First-principles data

HLE17 run on titanium ruthenium platinum silicide TiRuPt2Si5 (#156) finished: calculated Eg = 0.00 eV
r2SCAN run on SrLa2Rh4As4 (Pmmm) finished: number of electrons in occupied 4s states per As atom = 1.6, arsenic 4s band centre (filled states only, Fermi level at zero) = -11.41 eV, number of electrons in occupied 4p states per As atom = 3.7, arsenic 4p band centre (filled states only, Fermi level at zero) = -3.58 eV
r²SCAN shifted to the HSE06 gap run on Sr2ZnRhO6 (R-3) finished: calculated onset energy in excess of the band gap Eg = 0.15 eV, photon energy at which the direct absorption coefficient reaches 10 μm⁻¹ = 1.53 eV, α_dir(589 nm) = 41 per μm, photovoltaic efficiency limit of a 0.5 μm film from direct optical transitions = 29.3 %
r²SCAN with spin–orbit coupling run on Ba3O2S (#164) finished: spin splitting ΔEVB = 0.00 meV, spin-splitting parameter α of the valence band = 0.00 eV Å, spin-splitting energy ΔE (CB) = 0.00 meV, coefficient α of the linear-in-k spin splitting in the conduction band = 0.00 eV Å
r2SCAN run on lanthanum gold silicide La3Au4Si4 (#71) finished: calculated SOC-corrected band gap = 0.00 eV
r2SCAN run on Fe7Ni3 (C2/m), (30-1) surface, slab: large finished: O adsorption energy (r2SCAN) = -1.246 eV
r2SCAN run on BaMg2AuIn (I4mm) finished: free-carrier plasma frequency = 4.84 eV, RMS Fermi velocity = 5.92 ×10⁵ m/s, λ × ρ0 = 13.1 ×10⁻¹⁶ Ω m², lowest free-carrier plasma energy = 4.55 eV, maximum plasma frequency = 4.97 eV, resistivity × MFP along the best axis = 11.4 ×10⁻¹⁶ Ω m²
MACE-MPA-0 (machine-learned potential) run on intermetallic Ni7Pd9 (#139) finished: elastic constant C44 = 103.9 GPa, Poisson's ratio νH in the Hill approximation = 0.330, aggregate compressional wave velocity VP = 4.927 km s⁻¹, vt (polycrystal) = 2.484 km s⁻¹, Debye temperature from elastic wave velocities = 347.8 K
r2SCAN run on Cu2HfSeS2 (C2/m) finished: elastic shear modulus = 25.2 GPa, E = 66.2 GPa, lateral contraction ratio ν = 0.32, ρ = 6.51 g/cm³, K = 53.9 GPa, elastic anisotropy (universal index) = 2.0
r2SCAN run on Rb2GeF4 (#63) finished: electron effective mass along [001] = 0.44 m_e, me*[010] = 5.0 m_e, conduction-band effective mass along a = 7.0 m_e
r2SCAN run on vanadium zinc gallium nitride V4ZnGaN2 (#187) finished: average partial charge on vanadium by Bader partitioning = 1.16 e, average partial charge on zinc by Bader partitioning = -0.54 e, average partial charge on gallium by Bader partitioning = -0.65 e, average partial charge on nitrogen by Bader partitioning = -1.72 e
HISS run on B11 AgTi (#129), (101) slab, 10.8 Å thick film finished: electron work function = 4.16 eV